At the r2SCAN+rVV10 level, RbPTeSe3 in C2/m shows a wavelength of the dip in R(λ) of 620 nm and a reflectance at the dip of 23 %.

According to r2SCAN+U, KInUCl6 in #163 has a hull distance of 73 meV/atom and a mass per unit volume of 3.20 g/cc.

According to PBE+D3, tetragonal AgGaS2 has a longitudinal sound speed of 4.44 km s⁻¹, a transverse sound speed c_T of 1.99 km s⁻¹ and a Debye temperature θ_D of 239 K. As measured, AgGaS2 (I-42d) has a Debye temperature of 255 K (single crystal).

According to r2SCAN with HSE06 band edges, N on O's site in BaLa2PdO5 in P4/mbm (site 8k at 0.36 0.86 0.24) has a zero-phonon line (ZPL) for electron capture at q = 0 of 2.43 eV, a Franck–Condon relaxation energy on electron trapping by the 0 charge state of 0.75 eV, a ⟨ħω⟩ (e⁻ capture, initial q = 0) of 51 meV, a S (Huang–Rhys, lower bound) for e⁻ capture at q = 0 of 14.8 and a PL peak position for radiative electron capture by the 0 charge state of 1.68 eV.

At the DFT (PBEsol) level, CsLiSe in #129 shows a mean atomic volume of 27.9 Å3/atom.

At the r2SCAN with HSE06 band edges level, the point defect V_Al in GaAl7N8 in #8 (4b site (0.33, 0.25, 0.17), under growth conditions most favorable to the defect) (remark: further charges may be stable) shows a defect formation energy at the valence band maximum (q = -2) of 11.86 eV and a defect formation energy at the valence band maximum (q = -3) of 15.07 eV.

At the DFT (r2SCAN) level, SrIrAl4 in #63 shows a shortest Ir–Al distance of 2.42 angstrom, an Al–Al nearest-neighbor distance of 2.67 angstrom and a shortest Sr–Al distance of 3.20 angstrom.

At the r2SCAN+U and HSE06 level, CrP3O9 in #14 shows an electronic part of the relative permittivity (ε_el) of 2.38, a lattice contribution to the static dielectric constant of 2.00, a refractive index of 1.54, a birefringence Δn of 0.026, a sub-bandgap reflectance of 0.046 and an electronic part of the polarisability (α_el) of 14.4 Å³ per formula unit.

At the DFT (r2SCAN) level, LiGaSiO4 in #33 (remark: signs depend on the cell's orientation) shows a r33^el of -0.15 pm/V, a r23^el of 0.16 pm/V, a r13^el of 0.09 pm/V, a r42^el of 0.16 pm/V and a r51^el of 0.09 pm/V.

At the r2SCAN with HSE06 band edges level, Ca on La's site in LaMg2NbN4 in Pmn21 (in the growth that favours it most) (remark: further charges may be stable) shows a defect formation energy at the valence band maximum (q = 0) of 2.06 eV and a defect formation energy at the valence band maximum (q = -1) of 2.46 eV.

According to DFT (r2SCAN), Nb2VSe4 in #11 has a largest atom-resolved magnetic moment of 1.89 Bohr magnetons, a μ_0M_s of 0.00 T, an absolute DOS spin polarization at E_F of 0.00 % and a lowest energy among non-FM spin configurations, referenced to FM of -76 meV per magnetic atom.

According to DFT (r2SCAN), La3WC3 in #63 has an ε′(633 nm) of 8.7 and an Im(ε) at 633 nm of 14.

According to DFT (r2SCAN), HfCrIn5 in P4/mmm has a density of electronic states at ε_F of 0.35 per eV per atom.

At the DFT (PBEsol) level, CoW in #221 (remark: not the ground state) shows a computed bandgap of 0.00 eV.

According to optB88-vdW, WMg6 in #225 has a ν_H of 0.262, a longitudinal sound velocity v_l (polycrystalline) of 5.251 km s⁻¹, a transverse sound velocity v_t of the polycrystalline aggregate of 2.982 km s⁻¹ and an elastic Debye temperature θ_D of 352.2 K.

At the DFT (r2SCAN) level, KNb3O8 in #59 shows a ΔH_f of -2.85 eV per atom.